Computed values

When Hf2N2S (Immm) is calculated with r²SCAN, the Δa/a_0 in percent at a ΔV/V_0 of 1% is 0.28, the per cent change in b-axis length for a unit-cell volume change of 1 per cent is 0.25 and the percentage lattice strain Δc/c at 1% volume dilatation is 0.47.
We ran r²SCAN on Ba₃MgTa₂O₉ (P-3m1) and found that its Δa/a_0 in percent at a ΔV/V_0 of 1% is 0.34 and its percentage lattice strain Δc/c at 1% volume dilatation is 0.33.
We ran r²SCAN on EuPt₄B (P6/mmm) (remark: In frozen waves, with the same functional and other k-points, the mode nearest to the one at 688i cm⁻¹ lies at 30, so that frequency is doubtful) and found that its Δa/a_0 in percent at a ΔV/V_0 of 1% is 0.37 and its percentage lattice strain Δc/c at 1% volume dilatation is 0.26.
We ran r²SCAN+rVV10 on K6Na3AlSb4 (P63/mmc) and found that its Δa/a_0 in percent at a ΔV/V_0 of 1% is 0.33 and its percentage lattice strain Δc/c at 1% volume dilatation is 0.34.
We ran r²SCAN on β-BaZr(PO₄)₂ and found that its Δa/a_0 in percent at a ΔV/V_0 of 1% is 0.18 and its percentage lattice strain Δc/c at 1% volume dilatation is 0.65.
We ran r²SCAN+U on BaMn(SeO₄)₂ (R-3) and found that its Δa/a_0 in percent at a ΔV/V_0 of 1% is 0.21 and its percentage lattice strain Δc/c at 1% volume dilatation is 0.58.
We ran r²SCAN+rVV10 on beta-SnS (Cmcm) and found that its Δa/a_0 in percent at a ΔV/V_0 of 1% is 0.20, its per cent change in b-axis length for a unit-cell volume change of 1 per cent is 0.57 and its percentage lattice strain Δc/c at 1% volume dilatation is 0.23.
When SrNb2O6 (P21/c) is calculated with r²SCAN, the Δa/a_0 in percent at a ΔV/V_0 of 1% is 0.47, the per cent change in b-axis length for a unit-cell volume change of 1 per cent is 0.28 and the percentage lattice strain Δc/c at 1% volume dilatation is 0.26.
When ScZn₂ (P6₃/mmc) is calculated with r²SCAN, the Δa/a_0 in percent at a ΔV/V_0 of 1% is 0.33 and the percentage lattice strain Δc/c at 1% volume dilatation is 0.35.
When Ca₃Co₂O₆ (C2/c) is calculated with r²SCAN+U, the Δa/a_0 in percent at a ΔV/V_0 of 1% is 0.31, the per cent change in b-axis length for a unit-cell volume change of 1 per cent is 0.34 and the percentage lattice strain Δc/c at 1% volume dilatation is 0.36.
When SrMgSi₂ (Pnma) is calculated with r²SCAN, the Δa/a_0 in percent at a ΔV/V_0 of 1% is 0.33, the per cent change in b-axis length for a unit-cell volume change of 1 per cent is 0.34 and the percentage lattice strain Δc/c at 1% volume dilatation is 0.33.
We ran r²SCAN on BaZnF₄ (Cmc2₁) and found that its Δa/a_0 in percent at a ΔV/V_0 of 1% is 0.04, its per cent change in b-axis length for a unit-cell volume change of 1 per cent is 0.53 and its percentage lattice strain Δc/c at 1% volume dilatation is 0.42.
When CaMn4Al8 (I4/mmm) is calculated with r²SCAN, the Δa/a_0 in percent at a ΔV/V_0 of 1% is 0.30 and the percentage lattice strain Δc/c at 1% volume dilatation is 0.39.
When PbMgF₆ (R-3) is calculated with r²SCAN, the Δa/a_0 in percent at a ΔV/V_0 of 1% is 0.54 and the percentage lattice strain Δc/c at 1% volume dilatation is -0.07.
When Sr₂Si₅N₈ (Pmn2₁) is calculated with r²SCAN, the Δa/a_0 in percent at a ΔV/V_0 of 1% is 0.33, the per cent change in b-axis length for a unit-cell volume change of 1 per cent is 0.38 and the percentage lattice strain Δc/c at 1% volume dilatation is 0.29.